Y5Ag2Ga2 (space group Cmce) | r2SCAN | average Bader volume per Y atom: 18.2 Å3 | average Bader volume per Ag atom: 36.8 Å3 | average Bader volume per Ga atom: 32.1 Å3
Mn2Ni5Pt (space group Pbam) | r2SCAN | total DOS at the Fermi energy calculated with SOC: 0.45 per eV per atom | cohesive energy with SOC: 4.57 eV/atom
boron (space group P4_2/nnm) | r2SCAN | minimum B–B interatomic distance: 1.70 Å
La2Ta3Ge4 (space group P21/c) | r2SCAN | principal EFG component Vzz at the La site: 10.7 ×10²¹ V/m² | electric field gradient asymmetry η at the lanthanum nucleus: 0.58 | La NQCC (absolute value): 53.2 MHz | highest ν_NQR(La): 11.0 MHz
BiGaCrO5 (space group C2/c) | r2SCAN+U | Cr-projected spin moment magnitude from a calculation with spin-orbit coupling: 1.89 μB | spin contribution to the total magnetic moment with SOC: 1.99 μB per formula unit
film of AlInAs2(112) [zincblende (110)] on LiZnN(110) | r2SCAN+rVV10 with HSE06 band edges | Ev(AlInAs2) - Ev(LiZnN): 0.37 eV | Ec(AlInAs2) - Ec(LiZnN): -0.13 eV
MgCdZn2Te4 (space group Cm) | r2SCAN | E_form: -0.68 eV/atom
Y3AlSi3 (space group Cmcm) | r2SCAN | reflection dip wavelength λ_dip: 460 nm | reflectivity at the dip: 46 %
CuC4N10H10Br2 (space group P-1) | HSE06 | max abs(m) in Cu atomic spheres: 0.65 μB
Ca2MnTa2O8 (space group C2/c) | r2SCAN+U | Ta a-axis RMS displacement at 298 K: 0.075 Å | u_rms(Ta) along b at 298 K: 0.073 Å | r.m.s. amplitude of thermal vibration of Ta along the c-axis at T = 298 K: 0.061 Å | O a-axis RMS displacement at 298 K: 0.098 Å | u_rms(O) along b at 298 K: 0.096 Å | r.m.s. amplitude of thermal vibration of O along the c-axis at T = 298 K: 0.091 Å
In2O3-SnO2 glass (47.1 mol% In2O3, balance SnO2) | r2SCAN+rVV10 (remark: a learned potential made the glass) | mass density (ρ): 6.73 g/cm3
Ba2SiTe4 (space group P2_1/m), Sr dopant on a Ba site (site 2 of 2), 1 of 8 replaced | LDA | substitution energy E_sub: 0.46 eV
SbAsTe3 (space group C2/m) | r2SCAN+rVV10 | bulk modulus B: 25 GPa
Zr2GaSi (space group Amm2) | r2SCAN | principal EFG component Vzz at the Ga site: -3.26 ×10²¹ V/m² | electric field gradient asymmetry η at the gallium nucleus: 0.62 | Ga NQCC (absolute value): 13.5 MHz | highest ν_NQR(Ga): 7.15 MHz | principal EFG component Vzz at the Si site: -1.44 ×10²¹ V/m² | electric field gradient asymmetry η at the silicon nucleus: 0.23
Hf2CO (space group P4/mmm) | r2SCAN | volume per atom: 12.0 Å³/atom
LaBiRuAlO6 (space group R3), pressure: 12 GPa | r2SCAN | lowest Γ-point phonon frequency excluding acoustic modes (imaginary reported as negative): -859.6 cm-1
NbWMo2 (space group P4/mmm) | r2SCAN | n(Nb 4d) per atom summed over filled states: 4.1 | DOS-weighted average of E − EF over occupied Nb 4d states: -2.36 eV | n(W 5d) per atom summed over filled states: 4.8 | DOS-weighted average of E − EF over occupied W 5d states: -2.81 eV | n(Mo 4d) per atom summed over filled states: 5.2 | DOS-weighted average of E − EF over occupied Mo 4d states: -2.50 eV
ZnVO3 (space group Cmcm) | r2SCAN+U shifted to the HSE06 gap | a-axis refractive index at 589 nm: 1.85 | nb(589 nm): 2.04 | real part of the refractive index for E ∥ c at 589 nm: 1.90
Ca3Pd2Al2 (space group Pbcm) | r2SCAN | ωp: 2.24 eV | square root of the mean-square Fermi velocity: 3.09 ×10⁵ m/s | bulk resistivity × electron mean free path: 34.1 ×10⁻¹⁶ Ω m² | smallest intraband plasma frequency: 1.48 eV | maximum plasma frequency: 2.97 eV | resistivity scaling figure of merit ρλ for the best axis: 22.2 ×10⁻¹⁶ Ω m²
RbTl2(CO3)2 (space group P-1) | r2SCAN+rVV10 | volume per atom: 16.1 Å³/atom
MgNb4O10 (space group P1) | r2SCAN | bulk modulus of elasticity: 159 GPa
amorphous As45Te32Se23 | r2SCAN (remark: a learned potential made the glass) | low-frequency dielectric constant: 17.041
HfSi(001) contact on BaMg2P2(0001) | r2SCAN+rVV10 with HSE06 band edges (remark: this method failed a lab check: a barrier's change between two metals on one substrate) | electron Schottky barrier: 0.322 eV | hole Schottky barrier: 1.43 eV
ilmenite-type zinc metatitanate (space group R-3), uniaxial strain ∥ [0001]: +2.25% | rigid-ion Morse (force field) | strain energy Es: 3.956 meV per atom | longitudinal stress in uniaxial tension (+) or compression (−): 5.379 GPa
Ta3Zr5 (space group P4/mmm), constrained to the Ta3Nb5 lattice | r2SCAN | average nearest-neighbor distance: 2.838 Å | Zr-site bond length averaged over the 8 nearest neighbours: 2.877 Å
hafnium disulphide (space group C2/m) | HSE12 | calculated min. direct gap: 2.285 eV
PbPaNS2 (space group P4/nmm) | r2SCAN+rVV10 | electron DOS mass mde: 2.2 m_e | effective density of states for electrons at T = 300 K: 8.3e+19 cm^-3 | energy difference between the first and second conduction bands: 0.25 eV | hole eff. mass: 1.2 m_e | mdh*: 3.2 m_e | effective density of states in the valence band at 300 K: 1.4e+20 cm^-3
PbTaF7 (space group P2_1/m) | r2SCAN | n(Pb 6s) per atom summed over filled states: 1.9 | centre of gravity of the occupied Pb 6s states with respect to the top of the valence band: -3.57 eV | n(Pb 6p) per atom summed over filled states: 0.6 | centre of gravity of the occupied Pb 6p states with respect to the top of the valence band: -3.38 eV | n(Ta 5d) per atom summed over filled states: 2.0 | centre of gravity of the occupied Ta 5d states with respect to the top of the valence band: -4.10 eV
COS (space group R3m) | PET-OMat-S+D3(BJ) (machine-learned potential) | lowest Γ-point phonon frequency excluding acoustic modes (imaginary reported as negative): 111.4 cm-1
roterbärite (BiCuPdSe3), Cu vacancy | HSE06 | (-1/0) acceptor level above the valence band: 0.01 eV | (-1/0) acceptor level below the conduction band: 0.99 eV
TaRu on AlN(000-1) | r2SCAN | areal energy density of the interface: 2.04 J/m2
CaY(BO3)2 (space group R-3) | HSE06 | max abs(m) in O atomic spheres: 0.12 μB